DFT results

## orthorhombic Zr2TaMoGe2 in #26
PET-OMat-S (machine-learned potential) results
bulk modulus: 157 GPa